DFT results

## Sr₂NiH₆ (Cmce, No. 64)
r²SCAN shifted to the HSE06 gap results
zero-frequency electronic refractive index: 2.54
electronic part of the relative permittivity (εel): 6.48
optical constant n at 589 nm: 3.46
birefringence in the long-wavelength limit: 0.701
birefringence Δn at 589 nm: 1.822
threshold energy for direct absorption of 1 per micrometer: 2.34 eV

## PbBAsS₄ (P2₁, No. 4)
r²SCAN shifted to the HSE06 gap + SOC results
zero-frequency electronic refractive index: 2.72
electronic part of the relative permittivity (εel): 7.40
optical constant n at 589 nm: 3.02
birefringence in the long-wavelength limit: 0.391
birefringence Δn at 589 nm: 0.599
threshold energy for direct absorption of 1 per micrometer: 2.50 eV

## K₃YIn₂O₆ (C2/m, No. 12)
r²SCAN shifted to the HSE06 gap results
zero-frequency electronic refractive index: 1.85
electronic part of the relative permittivity (εel): 3.41
optical constant n at 589 nm: 1.88
birefringence in the long-wavelength limit: 0.070
birefringence Δn at 589 nm: 0.077
Abbe number: 33

## Ag₃PaCl₈ (C222, No. 21)
r²SCAN+rVV10 shifted to the HSE06 gap results
zero-frequency electronic refractive index: 1.93
electronic part of the relative permittivity (εel): 3.74
optical constant n at 589 nm: 2.00
birefringence in the long-wavelength limit: 0.032
birefringence Δn at 589 nm: 0.039
threshold energy for direct absorption of 1 per micrometer: 2.88 eV